Simulation summary

r²SCAN gives Rb2AlPu3O12 [R-3m] a formation enthalpy of -2.58 eV atom⁻¹.

vdW-DF-cx gives ZnSiBi2 [I-42d] (remark: doubtful: it includes the strain energy of another functional's geometry) a formation enthalpy of 0.26 eV atom⁻¹.

PBEsol predicts that TaW2Mo [Immm] has a formation enthalpy of -0.12 eV atom⁻¹.

r²SCAN gives GaAl2BP4 [Pm] a formation enthalpy of -0.48 eV atom⁻¹.

r²SCAN predicts that CePt4B [P6/mmm] has a formation enthalpy of -0.85 eV atom⁻¹.

r2SCAN+rVV10 predicts that palladium bromide (PdBr2) [C2/c] has a formation enthalpy of -0.38 eV atom⁻¹. When PdBr2 (P21/c) is measured, the formation enthalpy is -103.4 kJ/mol, or -0.3572 eV/atom (298 K).

r²SCAN predicts that NiAu3 [I4/mmm] has a formation enthalpy of 0.10 eV atom⁻¹.

r2SCAN+U predicts that hexagonal rubidium hexafluoromanganate(IV) has a formation enthalpy of -2.94 eV atom⁻¹.

r²SCAN predicts that Hf4TaC5 [R-3m] has a formation enthalpy of -1.03 eV atom⁻¹.

r2SCAN+rVV10 predicts that Hg13In4As12Se36 [C2] has a formation enthalpy of -0.22 eV atom⁻¹.

BEEF-vdW predicts that La3YAu4Sn4 [C2/m] has a formation enthalpy of -0.78 eV atom⁻¹.

r²SCAN gives Sc3Cu2 [P4/mmm] a formation enthalpy of -0.20 eV atom⁻¹.

PBEsol gives Fe8Co [I4/mmm] a formation enthalpy of 0.00 eV atom⁻¹.

RPA@r2SCAN gives ScPdAs [F-43m] a formation enthalpy of -1.11 eV atom⁻¹.

r2SCAN+rVV10 gives Al4As3Sb [I-42m] (remark: doubtful: it includes the strain energy of another functional's geometry) a formation enthalpy of -0.49 eV atom⁻¹.

r2SCAN+rVV10 predicts that Ba2LaUS6 [P21/c] has a formation enthalpy of -2.22 eV atom⁻¹.

PBEsol predicts that Mn2Hf2ZrS8 [C2] has a formation enthalpy of -1.22 eV atom⁻¹.

r2SCAN+D3(BJ) predicts that Hf4RuRh3 [Amm2] has a formation enthalpy of -0.90 eV atom⁻¹.

HSE06 predicts that CdI2-type vanadium(II) chloride has a formation enthalpy of -1.89 eV atom⁻¹. In the lab, it shows a formation enthalpy of -452 kJ/mol (298 K).

r2SCAN+U gives SrNi2F6 [P-31m] a formation enthalpy of -2.94 eV atom⁻¹.

r²SCAN gives Mo3Fe10Al20Si6 [I4/mmm] a formation enthalpy of -0.28 eV atom⁻¹.

r²SCAN gives Pd4Cu3Bi [P4/mmm] a formation enthalpy of -0.14 eV atom⁻¹.

optB88-vdW gives CdI2-type iron(II) iodide a formation enthalpy of -0.11 eV atom⁻¹. As measured, FeI2 (P-3m1) has a formation enthalpy of -113 kJ/mol (298 K).

r2SCAN+SOC predicts that ordered K0.5Rb2.5AuBr2 [C2/m] has a formation enthalpy of -1.44 eV atom⁻¹.